Formula  Space group  System  Method  Remark  Result
ordered ZnSe$_{0.5}$S$_{0.5}$  P$\bar{4}$m2, No. 115  holes in the valence band  HSE06 with spin–orbit coupling  -  Seebeck coefficient at 300 K (doping 1e+18 per cm³) 475 μV/K; Seebeck coefficient at 300 K (doping 1e+19 per cm³) 289 μV/K; Seebeck coefficient at 300 K (doping 1e+20 per cm³) 143 μV/K; Seebeck coefficient at 300 K (doping 1e+21 per cm³) 52 μV/K
C$_{10}$H$_{16}$Li$_{4}$N$_{2}$O$_{10}$  P$\bar{1}$, No. 2  conduction electrons  HSE06 with spin–orbit coupling  The electrons are so heavy that they may hop rather than move in bands, which the calculation assumes  Seebeck coefficient at 300 K (doping 1e+18 per cm³) -756 μV/K; Seebeck coefficient at 300 K (doping 1e+19 per cm³) -557 μV/K; Seebeck coefficient at 300 K (doping 1e+20 per cm³) -358 μV/K; Seebeck coefficient at 300 K (doping 1e+21 per cm³) -150 μV/K
In$_{3}$AsP$_{2}$  Cc, No. 9  conduction electrons  HSE06 with spin–orbit coupling  -  Seebeck coefficient at 300 K (doping 1e+18 per cm³) -163 μV/K; Seebeck coefficient at 300 K (doping 1e+19 per cm³) -49 μV/K
tetragonal BiAl2Se4  P4/nnc, #126  n-type carriers  HSE06 with spin–orbit coupling  -  Seebeck coefficient at 300 K (doping 1e+18 per cm³) -656 μV/K; Seebeck coefficient at 300 K (doping 1e+19 per cm³) -457 μV/K; Seebeck coefficient at 300 K (doping 1e+20 per cm³) -258 μV/K; Seebeck coefficient at 300 K (doping 1e+21 per cm³) -58 μV/K
Sr$_{6}$Te$_{3}$SeS$_{2}$  C2/m, No. 12  conduction electrons  r²SCAN with spin–orbit coupling  -  Seebeck coefficient at 300 K (doping 1e+18 per cm³) -490 μV/K; Seebeck coefficient at 300 K (doping 1e+19 per cm³) -294 μV/K; Seebeck coefficient at 300 K (doping 1e+20 per cm³) -121 μV/K; Seebeck coefficient at 300 K (doping 1e+21 per cm³) -26 μV/K
La2TiO5  Pnma  electrons  HSE06 with spin–orbit coupling  -  Seebeck coefficient at 300 K (doping 1e+18 per cm³) -655 μV/K; Seebeck coefficient at 300 K (doping 1e+19 per cm³) -456 μV/K; Seebeck coefficient at 300 K (doping 1e+20 per cm³) -260 μV/K
SrPt$_{3}$Al$_{2}$  P6/mmm, No. 191  holes in the valence band  HSE06 with spin–orbit coupling  -  Seebeck coefficient at 300 K (doping 1e+18 per cm³) 2 μV/K; Seebeck coefficient at 300 K (doping 1e+19 per cm³) 2 μV/K; Seebeck coefficient at 300 K (doping 1e+20 per cm³) 2 μV/K; Seebeck coefficient at 300 K (doping 1e+21 per cm³) 4 μV/K
C$_{2}$H$_{6}$N$_{4}$NaO$_{4}$P  C2/c, No. 15  holes in the valence band  r²SCAN with spin–orbit coupling  The holes are so heavy that they may hop rather than move in bands, which the calculation assumes  Seebeck coefficient at 300 K (doping 1e+18 per cm³) 732 μV/K; Seebeck coefficient at 300 K (doping 1e+19 per cm³) 534 μV/K; Seebeck coefficient at 300 K (doping 1e+20 per cm³) 335 μV/K; Seebeck coefficient at 300 K (doping 1e+21 per cm³) 132 μV/K
BaLaCuSe$_{3}$  Cmcm, No. 63  holes in the valence band  HSE06 with spin–orbit coupling  -  Seebeck coefficient at 300 K (doping 1e+18 per cm³) 522 μV/K; Seebeck coefficient at 300 K (doping 1e+19 per cm³) 327 μV/K; Seebeck coefficient at 300 K (doping 1e+20 per cm³) 150 μV/K; Seebeck coefficient at 300 K (doping 1e+21 per cm³) 37 μV/K
BiInS2  C2/c  electrons  r²SCAN with spin–orbit coupling  The undoped crystal's own electrons and holes change the coefficient by 10 μV/K or more up to 10²¹ per cm³ at 300 K, up to 10²¹ at 600 K and up to 10²¹ at 900 K, and the second set's often at heavier doping and lower temperature too. Those values hang on the overlap, and on giving electrons and holes the same relaxation time. r2SCAN can close a real gap. HSE06 gives these bands no gap  Seebeck coefficient at 300 K (doping 1e+21 per cm³) -1 μV/K
PbZr$_{3}$O$_{7}$  P2$_{1}$/m, No. 11  holes in the valence band  HSE06 with spin–orbit coupling  -  Seebeck coefficient at 300 K (doping 1e+18 per cm³) 662 μV/K; Seebeck coefficient at 300 K (doping 1e+19 per cm³) 464 μV/K; Seebeck coefficient at 300 K (doping 1e+20 per cm³) 266 μV/K; Seebeck coefficient at 300 K (doping 1e+21 per cm³) 79 μV/K
Pb$_{4}$TiO$_{6}$  Cc, No. 9  holes in the valence band  r²SCAN with spin–orbit coupling  -  Seebeck coefficient at 300 K (doping 1e+18 per cm³) 675 μV/K; Seebeck coefficient at 300 K (doping 1e+19 per cm³) 477 μV/K; Seebeck coefficient at 300 K (doping 1e+20 per cm³) 281 μV/K; Seebeck coefficient at 300 K (doping 1e+21 per cm³) 92 μV/K
Ag$_{2}$Ta$_{4}$O$_{11}$  R$\bar{3}$c, No. 167  conduction electrons  r²SCAN with spin–orbit coupling  -  Seebeck coefficient at 300 K (doping 1e+18 per cm³) -415 μV/K; Seebeck coefficient at 300 K (doping 1e+19 per cm³) -224 μV/K; Seebeck coefficient at 300 K (doping 1e+21 per cm³) -67 μV/K
Ba$_{3}$P$_{2}$S$_{8}$  P$\bar{3}$m1, No. 164  conduction electrons  r²SCAN with spin–orbit coupling  -  Seebeck coefficient at 300 K (doping 1e+18 per cm³) -407 μV/K; Seebeck coefficient at 300 K (doping 1e+19 per cm³) -218 μV/K; Seebeck coefficient at 300 K (doping 1e+20 per cm³) -87 μV/K; Seebeck coefficient at 300 K (doping 1e+21 per cm³) -19 μV/K
half-Heusler ScPdSb  -  conduction electrons  HSE06 with spin–orbit coupling  -  Seebeck coefficient at 300 K (doping 1e+18 per cm³) -600 μV/K; Seebeck coefficient at 300 K (doping 1e+19 per cm³) -403 μV/K; Seebeck coefficient at 300 K (doping 1e+20 per cm³) -210 μV/K; Seebeck coefficient at 300 K (doping 1e+21 per cm³) -58 μV/K
HP2-SiS$_{2}$  P2$_{1}$/c, No. 14  holes in the valence band  r²SCAN with spin–orbit coupling  -  Seebeck coefficient at 300 K (doping 1e+18 per cm³) 690 μV/K; Seebeck coefficient at 300 K (doping 1e+19 per cm³) 492 μV/K; Seebeck coefficient at 300 K (doping 1e+20 per cm³) 295 μV/K; Seebeck coefficient at 300 K (doping 1e+21 per cm³) 106 μV/K
scheelite-type AgIO$_{4}$  -  conduction electrons  r²SCAN with spin–orbit coupling  The undoped crystal's own electrons and holes change the coefficient by 10 μV/K or more up to 10¹⁹ per cm³ at 600 K and up to 10¹⁹ at 900 K, and the second set's often at heavier doping and lower temperature too. Those values hang on the gap, and on giving electrons and holes the same relaxation time. r2SCAN usually makes a gap too narrow. HSE06 gives these bands a gap of 1.62 eV  Seebeck coefficient at 300 K (doping 1e+18 per cm³) -365 μV/K; Seebeck coefficient at 300 K (doping 1e+19 per cm³) -179 μV/K; Seebeck coefficient at 300 K (doping 1e+20 per cm³) -53 μV/K
YZnGe  P63/mmc  holes  r²SCAN with spin–orbit coupling  The undoped crystal's own electrons and holes change the coefficient by 10 μV/K or more up to 10²¹ per cm³ at 300 K, up to 10²¹ at 600 K and up to 10²¹ at 900 K, and the second set's often at heavier doping and lower temperature too. Those values, of which some even have their sign reversed, hang on the overlap, and on giving electrons and holes the same relaxation time. r2SCAN can close a real gap. HSE06 gives these bands no gap  Seebeck coefficient at 300 K (doping 1e+20 per cm³) -8 μV/K; Seebeck coefficient at 300 K (doping 1e+21 per cm³) -7 μV/K
maleevite (BaSi$_{2}$B$_{2}$O$_{8}$)  -  conduction electrons  r²SCAN with spin–orbit coupling  -  Seebeck coefficient at 300 K (doping 1e+18 per cm³) -411 μV/K; Seebeck coefficient at 300 K (doping 1e+19 per cm³) -220 μV/K; Seebeck coefficient at 300 K (doping 1e+20 per cm³) -72 μV/K
NaBa$_{4}$B$_{3}$N$_{6}$  Im$\bar{3}$m, No. 229  conduction electrons  r²SCAN with spin–orbit coupling  -  Seebeck coefficient at 300 K (doping 1e+18 per cm³) -488 μV/K; Seebeck coefficient at 300 K (doping 1e+19 per cm³) -305 μV/K; Seebeck coefficient at 300 K (doping 1e+20 per cm³) -159 μV/K; Seebeck coefficient at 300 K (doping 1e+21 per cm³) -58 μV/K
CsSnPS4  Pnma  electrons  r²SCAN with spin–orbit coupling  -  Seebeck coefficient at 300 K (doping 1e+18 per cm³) -613 μV/K; Seebeck coefficient at 300 K (doping 1e+19 per cm³) -416 μV/K; Seebeck coefficient at 300 K (doping 1e+20 per cm³) -221 μV/K; Seebeck coefficient at 300 K (doping 1e+21 per cm³) -44 μV/K
SbAsTeSe$_{2}$  R3m, No. 160  holes in the valence band  HSE06 with spin–orbit coupling  -  Seebeck coefficient at 300 K (doping 1e+18 per cm³) 333 μV/K; Seebeck coefficient at 300 K (doping 1e+19 per cm³) 197 μV/K; Seebeck coefficient at 300 K (doping 1e+20 per cm³) 145 μV/K; Seebeck coefficient at 300 K (doping 1e+21 per cm³) 39 μV/K
NASICON-type PbTi$_{4}$(PO$_{4}$)$_{6}$  -  conduction electrons  r²SCAN with spin–orbit coupling  The electrons are so heavy that they may hop rather than move in bands, which the calculation assumes  Seebeck coefficient at 300 K (doping 1e+18 per cm³) -801 μV/K; Seebeck coefficient at 300 K (doping 1e+19 per cm³) -603 μV/K; Seebeck coefficient at 300 K (doping 1e+20 per cm³) -405 μV/K; Seebeck coefficient at 300 K (doping 1e+21 per cm³) -209 μV/K
BaCaAs$_{2}$O$_{7}$  P$\bar{1}$, No. 2  conduction electrons  HSE06 with spin–orbit coupling  -  Seebeck coefficient at 300 K (doping 1e+18 per cm³) -399 μV/K; Seebeck coefficient at 300 K (doping 1e+19 per cm³) -209 μV/K; Seebeck coefficient at 300 K (doping 1e+20 per cm³) -66 μV/K
SrCuAs  P6$_{3}$/mmc, No. 194  holes in the valence band  HSE06 with spin–orbit coupling  -  Seebeck coefficient at 300 K (doping 1e+18 per cm³) 300 μV/K; Seebeck coefficient at 300 K (doping 1e+19 per cm³) 143 μV/K; Seebeck coefficient at 300 K (doping 1e+20 per cm³) 64 μV/K
CsNdO2  P63/mmc  electrons  r²SCAN with spin–orbit coupling  -  Seebeck coefficient at 300 K (doping 1e+18 per cm³) -519 μV/K; Seebeck coefficient at 300 K (doping 1e+19 per cm³) -322 μV/K; Seebeck coefficient at 300 K (doping 1e+20 per cm³) -143 μV/K; Seebeck coefficient at 300 K (doping 1e+21 per cm³) -35 μV/K
CdSiN2  Pna21  holes  r²SCAN with spin–orbit coupling  -  Seebeck coefficient at 300 K (doping 1e+18 per cm³) 606 μV/K; Seebeck coefficient at 300 K (doping 1e+19 per cm³) 409 μV/K; Seebeck coefficient at 300 K (doping 1e+20 per cm³) 219 μV/K; Seebeck coefficient at 300 K (doping 1e+21 per cm³) 78 μV/K
BaAu$_{2}$GeSeS$_{3}$  P1, No. 1  holes in the valence band  HSE06 with spin–orbit coupling  -  Seebeck coefficient at 300 K (doping 1e+18 per cm³) 419 μV/K; Seebeck coefficient at 300 K (doping 1e+19 per cm³) 227 μV/K; Seebeck coefficient at 300 K (doping 1e+20 per cm³) 74 μV/K
Na2Cu4S3  C2/m  electrons  r²SCAN with spin–orbit coupling  The undoped crystal's own electrons and holes change the coefficient by 10 μV/K or more up to 10¹⁸ per cm³ at 300 K, up to 10²⁰ at 600 K and up to 10²⁰ at 900 K, and the second set's often at heavier doping and lower temperature too. Those values, of which some even have their sign reversed, hang on the gap, and on giving electrons and holes the same relaxation time. r2SCAN usually makes a gap too narrow. HSE06 gives these bands a gap of 0.78 eV  Seebeck coefficient at 300 K (doping 1e+18 per cm³) -83 μV/K; Seebeck coefficient at 300 K (doping 1e+19 per cm³) -190 μV/K; Seebeck coefficient at 300 K (doping 1e+20 per cm³) -82 μV/K; Seebeck coefficient at 300 K (doping 1e+21 per cm³) -34 μV/K
double perovskite Ba$_{2}$MgMoO$_{6}$  -  conduction electrons  r²SCAN with spin–orbit coupling  -  Seebeck coefficient at 300 K (doping 1e+18 per cm³) -626 μV/K; Seebeck coefficient at 300 K (doping 1e+19 per cm³) -428 μV/K; Seebeck coefficient at 300 K (doping 1e+20 per cm³) -236 μV/K; Seebeck coefficient at 300 K (doping 1e+21 per cm³) -84 μV/K
BaSrAuSb  F$\bar{4}$3m, No. 216  holes in the valence band  HSE06 with spin–orbit coupling  -  Seebeck coefficient at 300 K (doping 1e+18 per cm³) 517 μV/K; Seebeck coefficient at 300 K (doping 1e+19 per cm³) 320 μV/K; Seebeck coefficient at 300 K (doping 1e+20 per cm³) 141 μV/K; Seebeck coefficient at 300 K (doping 1e+21 per cm³) 53 μV/K
Cs2LiAsO4  Cmc21  electrons  HSE06 with spin–orbit coupling  -  Seebeck coefficient at 300 K (doping 1e+18 per cm³) -382 μV/K; Seebeck coefficient at 300 K (doping 1e+19 per cm³) -193 μV/K; Seebeck coefficient at 300 K (doping 1e+20 per cm³) -59 μV/K